Calculated properties

When tellurium-site fluorine in orthorhombic scandium(III) telluride (Sc2Te3) (Fddd) (at (0.38, 0.12, 0.12) on a 16e lattice site) is calculated with DD-RSH-CAM, the (+1/0) charge transition level above the VBM is 0.68 eV and the donor ionization energy (+1/0) is 0.00 eV.

We ran DFT-HSE06 on interstitial Al in ZrO2 (P42/nmc) (remark: further charges may be stable) and found that its (+3/+1) charge transition level above the VBM is 5.01 eV and its (+3/+1) charge transition level below the CBM is 0.72 eV.

We ran DFT-HSE06 on Sn on Ga's site next to W on In's site in InGaZnO4 (P2/m) (an ordered alloy) (remark: Sn_Ga–W_In(+4) can rearrange into a lower defect; Sn_Ga–W_In(+4) may not be converged; Sn_Ga–W_In(+3) can rearrange into a lower defect) and found that its (+4/+3) charge transition level above the VBM is 1.83 eV and its (+4/+3) charge transition level below the CBM is 1.15 eV.

When titanium-site aluminum in ilmenite-type zinc metatitanate (R-3) is calculated with DFT-HSE06, the (+2/+1) charge transition level above the VBM is 0.43 eV, the (+2/+1) charge transition level below the CBM is 4.45 eV, the (+1/-1) charge transition level above the VBM is 0.97 eV and the (+1/-1) charge transition level below the CBM is 3.91 eV.